[r²SCAN] YAl3N4 (Cm): mean on site force constant (Y) = 363 N/m, mean on site force constant (Al) = 279 N/m, mean on site force constant (N) = 276 N/m
[r²SCAN] TlMnAs3S6 (P31c): mean on site force constant (Tl) = 23 N/m, mean on site force constant (Mn) = 62 N/m, mean on site force constant (As) = 176 N/m, mean on site force constant (S) = 115 N/m
[r2SCAN+rVV10] Mg3MnSe4 (Pmn21): mean on site force constant (Mg) = 98 N/m, mean on site force constant (Mn) = 103 N/m, mean on site force constant (Se) = 113 N/m
[r²SCAN] KZn(BH4)3 (R3): mean on site force constant (K) = 19 N/m, mean on site force constant (Zn) = 141 N/m, mean on site force constant (B) = 491 N/m, mean on site force constant (H) = 139 N/m
[r²SCAN] Na6CdO4 (P42/nmc): mean on site force constant (Na) = 70 N/m, mean on site force constant (Cd) = 133 N/m, mean on site force constant (O) = 110 N/m
[r²SCAN] NiP (Pbca): mean on site force constant (Ni) = 168 N/m, mean on site force constant (P) = 179 N/m
[r²SCAN] OsSbSe (P21/c): mean on site force constant (Os) = 312 N/m, mean on site force constant (Sb) = 207 N/m, mean on site force constant (Se) = 221 N/m
[r2SCAN+rVV10] BaSiP2 (C2/c): mean on site force constant (Ba) = 62 N/m, mean on site force constant (Si) = 228 N/m, mean on site force constant (P) = 156 N/m
[r2SCAN+rVV10] Sr2BiGaS5 (Cmc21): mean on site force constant (Sr) = 72 N/m, mean on site force constant (Bi) = 123 N/m, mean on site force constant (Ga) = 171 N/m, mean on site force constant (S) = 101 N/m
[r²SCAN] Rh2O3(II)-type In2O3: mean on site force constant (In) = 252 N/m, mean on site force constant (O) = 185 N/m
[r²SCAN] FeCo2B (Pnma): mean on site force constant (Fe) = 165 N/m, mean on site force constant (Co) = 201 N/m, mean on site force constant (B) = 172 N/m
[r2SCAN+rVV10] Ba6PdSe5 (C2/m): mean on site force constant (Ba) = 64 N/m, mean on site force constant (Pd) = 28 N/m, mean on site force constant (Se) = 59 N/m